Computed values

At the PET-MAD-S 1.6 (machine-learned potential) level, baddeleyite-type titanium dioxide in P21/c, #14 shows a volume of the unit cell (12 atoms) of 117.9 Å³.
According to PBEsol, Ag3SbS2Se2 in C2, #5 has a volume of the unit cell (16 atoms) of 396.6 Å³.
At the r2SCAN+rVV10 level, Mn2Au2Te in C2/m, #12 shows a volume of the unit cell (Z = 4) of 442.0 Å³ and a volume per atom of 22.10 Å³.
According to PBEsol, GaYN2 in P-6m2, #187 has a volume of the unit cell of 57.09 Å³ and a number of atoms in the cell of 4.
According to r2SCAN+U, CuMgF4 in I4/mcm, #140 has a volume of the unit cell (24 atoms) of 249.1 Å³.
According to PBEsol, Rb3SbSe4 in I-43m, #217 has a volume of the unit cell of 557.4 Å³ and a number of formula units Z of 2.
At the PET-OMat-S (machine-learned potential) level, Pd2In3Bi in Fmm2, #42 shows a volume of the unit cell (Z = 4) of 532.1 Å³.
At the PET-MAD-S 1.6+D3(BJ) (machine-learned potential) level, C10Br8 in P21/c, #14 (remark: doubtful: it relaxed to a cell whose proportions differ from the given one's by over 8%) shows a volume of the unit cell (Z = 2) of 754.2 Å³.
At the BEEF-vdW level, Y2PtAu in Amm2, #38 shows a volume of the unit cell (Z = 2) of 188.2 Å³.
According to r2SCAN+U, LiMnFeCl6 in C2 has a volume of the unit cell of 744.1 Å³, a number of formula units Z of 4 and a volume per atom of 20.67 Å³.
According to r²SCAN, BaAuAs in P63/mmc has a volume of the unit cell of 165.3 Å³, a number of formula units Z of 2 and a volume per atom of 27.55 Å³.
At the r²SCAN level, In17Al6SbO36 in P1, #1 shows a volume of the unit cell (60 atoms) of 715.8 Å³.
According to HSE06, LaAuAs in P63/mmc, #194 has a volume of the unit cell of 142.7 Å³ and a number of atoms in the cell of 6.
At the HSE06 level, Na2CuAs in Cmcm, #63 shows a volume of the unit cell (Z = 4) of 338.7 Å³.
At the r²SCAN level, Ta4N5 in I4/m shows a volume of the unit cell of 200.9 Å³ and a number of formula units Z of 2.
According to TM, KScSeTe in R3m, #160 has a volume of the unit cell (hexagonal axes) of 342.1 Å³ and a number of formula units Z of 3.
At the rev-vdW-DF2 level, Ta2ZnBr6 in C2/m shows a volume of the unit cell (18 atoms) of 436.5 Å³.
At the PBEsol level, copper (Cu) in Fm-3m, #225 shows a volume of the unit cell (4 atoms) of 45.17 Å³.
According to PBEsol, SrZrP2O8 in C2/m, #12 has a volume of the unit cell of 334.6 Å³, a number of atoms in the cell of 24 and a volume per atom of 13.94 Å³.
At the r²SCAN level, BaSr6PbBe4Ti7O26 in P1, #1 shows a volume of the unit cell (Z = 1) of 522.0 Å³.
At the HSE06 level, La2Se2S in Pnma shows a volume of the unit cell of 540.6 Å³ and a number of formula units Z of 4.
According to HSE06, Sr3Ga2As4 in C2/c, #15 has a volume of the unit cell of 974.9 Å³ and a number of formula units Z of 4.
According to r2SCAN+U, vanadomalayaite (CaVSiO5) has a volume of the unit cell (Z = 4) of 359.4 Å³ and a volume per atom of 11.23 Å³.
At the r²SCAN level, InAlO3 in R3c, #161 shows a volume of the unit cell (hexagonal axes) of 305.3 Å³ and a number of formula units Z of 6.
According to PBEsol, MoCrSi2S2 in P2/m (remark: not the ground state) has a volume of the unit cell (Z = 1) of 97.34 Å³.
At the r²SCAN level, Sc3Ir3SnP2 in P-6, #174 shows a volume of the unit cell of 146.9 Å³ and a number of atoms in the cell of 9.
According to optB88-vdW, CsMgAs in P4/nmm, #129 has a volume of the unit cell (Z = 2) of 184.5 Å³.
According to LDA, TlS3Cl in R3m, #160 has a volume of the unit cell (hexagonal axes) of 380.5 Å³, a number of atoms in the cell of 15 and a volume per atom of 25.37 Å³.
At the HSEsol level, xenotime terbium phosphate shows a volume of the unit cell of 283.7 Å³, a number of atoms in the cell of 24 and a volume per atom of 11.82 Å³.
At the r²SCAN level, GaSbO3 in Pc, #7 shows a volume of the unit cell of 144.4 Å³ and a number of formula units Z of 2.
At the HISS level, TiRhCuSn in F-43m, #216 shows a volume of the unit cell (Z = 4) of 241.6 Å³.
According to rVV10, MnCrAl2O4Cl4 in Fmm2 has a volume of the unit cell of 752.7 Å³, a number of formula units Z of 4 and a volume per atom of 15.68 Å³.